Simulation summary

Compound, Space group, Case, Functional, Electron-phonon coupling λ
MgMo2N3, P63/mmc, -, linear response in r²SCAN, 0.61
MgPd2In3, No. 63, -, linear response in r²SCAN, 0.19
ScNb4MoB12, No. 191, spin-orbit: if heavy, linear response in r²SCAN, 1.52
ZrNbN, P4/nmm, -, linear response in r²SCAN, 0.51
Sc3Ni2Si3, No. 63, -, linear response in r²SCAN, 0.23
Ti2Nb7Ag3Cd4, No. 123, spin-orbit: if heavy, linear response in r²SCAN, 1.12
ZrAsSe, No. 129, spin-orbit: if heavy, linear response in r²SCAN, 0.54